Computed values

FeZnCu₄Ge₂S₈ (Amm2, #38) / r2SCAN shifted to the HSE06 gap / calculated onset above band gap 0.02 eV / onset of direct absorption at 10 per μm 2.11 eV / direct absorption at 589 nm 9.8 per μm / efficiency of an ideal solar cell 0.5 μm thick by direct absorption 24.8 %